According to r2SCAN+rVV10, Nd(0001)/Y2BiO2(101) has a work of separation W_sep of 1.96 J/m², a shortest film–substrate distance of 2.21 Å and a work function of Nd minus that of Y2BiO2 of -0.346 eV.

At the r2SCAN+rVV10 level, SrBi2Ta2O9(100)/hexagonal CuAlO2(10-10) shows a work of separation W_sep of 0.67 J/m², a shortest film–substrate distance of 1.87 Å and an interface dipole of 0.61 eV.

At the r2SCAN+rVV10 level, Pt(001) on GaPO4(01−12) (berlinite structure) (remark: this method failed a lab check: a work of adhesion's change between two substrates) shows a work of separation W_sep of 0.90 J/m², an adhesion energy W_ad (capped at twice the metal's surface energy) of 0.90 J/m² and an angle of contact of 130 deg.

According to r2SCAN+rVV10, Hf(0001)/TiW(100) [bcc (100)] has a work of separation W_sep of 3.77 J/m², a shortest film–substrate distance of 2.62 Å and a work function of Hf minus that of TiW of 0.87 eV.

At the r2SCAN+rVV10 level, YIr2(111)/HgIn(01-12) shows a work of separation W_sep of 2.88 J/m², a shortest film–substrate distance of 2.64 Å and a work function of YIr2 minus that of HgIn of -0.503 eV.

At the r2SCAN+rVV10 level, MnAl(101)/CrO2(100) shows a work of separation W_sep of 3.25 J/m², a shortest film–substrate distance of 1.79 Å and a work function of MnAl minus that of CrO2 of -1.68 eV.

At the r2SCAN+rVV10 level, Mo(110)/AlSb(110) (remark: this method failed a lab check: work of separation) shows a work of separation W_sep of 2.47 J/m².

At the r2SCAN+rVV10 level, SrMg2As2(0001)/orthorhombic CsPbBr3(010) shows a work of separation W_sep of 0.779 J/m², a shortest film–substrate distance of 2.61 Å and an interface dipole of -0.960 eV.